Simulation summary

When Zn4S3Se in No. 38 is calculated with DFT-HSE06, the volume of the unit cell is 331.7 Å³ and the number of atoms in the cell is 16.